NaZnGe [P4/nmm, #129] by r2SCAN → wavenumber of the lowest-lying optical phonon at the Brillouin zone centre (negative if imaginary) 90.07 cm^-1
KSnP [P63/mmc] by PET-OMAD-S (machine-learned potential) → wavenumber of the lowest-lying optical phonon at the Brillouin zone centre (negative if imaginary) -47.42 cm^-1